First-principles data

When tetragonal FeZr₂ (I4/mcm, tetragonal) is calculated with r²SCAN, the lattice-mismatch strain for the best symmetry-conserving match to a diamond(001) substrate is 24.0 %, the minimum matching area A_min on diamond(001) for a misfit tolerance of 2% is 171 Å², the misfit strain for the best simple symmetry-preserving match to diamond(001) is 24.0 % and the in-plane strain ε at the optimal simple epitaxial match with diamond(001) is 7.5 %.